crystal; space group; functional; result
ordered Mg0.5Cd0.5O; Pmmn; r2SCAN meta-GGA; "shear modulus 77.1 GPa; Young's modulus 198 GPa; Poisson ratio 0.29; density 6.22 g/cm³; hydrostatic bulk modulus 155 GPa; universal anisotropy index 0.12"
CsBaVO4; P212121; r2SCAN meta-GGA; "shear modulus 23 GPa; Young's modulus 61 GPa"
Zr6PtP2; P-62m; r2SCAN meta-GGA; "shear modulus 72.3 GPa; Young's modulus 185 GPa; Poisson ratio 0.28; density 7.64 g/cm³; hydrostatic bulk modulus 139 GPa; universal anisotropy index 0.09"
Y3Ru; Cmcm; r2SCAN meta-GGA; "shear modulus 24.3 GPa; Young's modulus 63.4 GPa; Poisson ratio 0.30; density 5.67 g/cm³; hydrostatic bulk modulus 52.4 GPa; universal anisotropy index 0.45"